Computed values

BaYPd2Al4 (Amm2)
functional: PBEsol
enthalpy of formation: -0.62 eV per atom

tetragonal AgGaS2(101) grown on tetragonal CuInS2(101)
functional: r²SCAN+rVV10 with HSE06 band edges
remark: not checked against measurements
VBO (AgGaS2 relative to CuInS2): -0.54 eV
CBO (AgGaS2 relative to CuInS2): 0.54 eV

NaMnFe2P3O12 (C2/c, monoclinic)
functional: r²SCAN+U
Bader volume averaged over Na sites: 8.2 Å^3
Bader volume averaged over Mn sites: 10.4 Å^3
Bader volume averaged over Fe sites: 7.9 Å^3
Bader volume averaged over P sites: 2.7 Å^3
Bader volume averaged over O sites: 14.3 Å^3

SiS2-type beryllium chloride, V_Cl
functional: DD-RSH-CAM
trap level E_t − E_v (1+/0): 5.59 eV
trap depth E_c − E_t (1+/0): 4.55 eV
trap level E_t − E_v (0/1-): 7.34 eV
trap depth E_c − E_t (0/1-): 2.80 eV

TiIrRuSn (I-4m2)
functional: PBEsol
lowest zone-centre optic mode frequency (negative when imaginary): 130.4 1/cm

barylite (Be2BaSi2O7) (Pnma, orthorhombic)
functional: r2SCAN
shear modulus G: 65.9 GPa
elastic modulus: 160 GPa
Poisson coefficient: 0.21
crystallographic density D_x: 4.01 g cm⁻³
B: 92.6 GPa
Ranganathan–Ostoja-Starzewski anisotropy index: 0.11
measured: Be2BaSi2O7 (barylite, Pna21): density = 4.046 g/cm³

AlTi3O (Cmcm, orthorhombic)
functional: r2SCAN
unscreened free-carrier plasma energy ħω_p: 3.07 eV
smallest principal value of unscreened ħω_p: 2.12 eV
energy of the lowest-lying plasmon: 16.58 eV
solar absorptance α_s (opaque): 45 %
daylight transmission at 10 nm thickness: 23 %
hyperbolic spectral bandwidth Δ(ħω): 0.00 eV

ZrSe2S (P21/m, monoclinic), calculated at 600 K
functional: r²SCAN+rVV10
median heat-carrier speed in the least thermally conductive direction: 1.6 km s⁻¹
median heat-carrier lifetime in the least thermally conductive direction: 46 ps